Formula & Symmetry & Method & Remark & Magnetic moment [μB per formula unit] \\
\hline
orthorhombic ZnNi₄Ti & Amm2 & DFT-PBE & - & 0.00 \\
Ba3Cu2Ge2 & Immm & r²SCAN+rVV10 & - & 0.00 \\
orthorhombic SrPbC₂N₄ & Pmc2₁ & DFT-r2SCAN & - & 0.00 \\
Tl2FeSe2 & Ibam & DFT-r2SCAN & not the ground state & 4.0 \\
trigonal Sc₂NCl₂ & P-3m1 & vdW-DF3-opt2 & - & 0.00 \\
hexagonal AgRb₂Cs₃P₂ & P6₃/mmc & r²SCAN+rVV10 & - & 0.00 \\
skutterudite iridium triphosphide & - & DFT-r2SCAN & - & 0.00 \\
trigonal Ti₃Mg₂N₂ & P-3m1 & DFT-r2SCAN & - & 0.00 \\
Ba2Si & Fm-3m & DFT-HSE06 & - & 0.00 \\
tetragonal Pt₅Pd₄Mn₄ & I4/m & DFT-r2SCAN & other calculations of this phase find no net moment & 18.92 \\
Ag4CrIr3(SO4)8 & P-1 & r²SCANh & the magnetic order is undecided & 3.00 \\
CsK2CeCl6 & R3 & PBE0 & another spin order may be lower & 1.0 \\
rhombohedral ZnBa₃O₄ & R-3c & r²SCANh & - & 0.00 \\
GdAl2 & Fd-3m & r²SCAN0 & in its own antiferromagnetic order & 0.00 \\
zinc blende chromium antimonide & - & MS2 & another spin order may be lower & 3.0 \\
Ti2B2C & R-3m & DFT-r2SCAN & - & 0.00 \\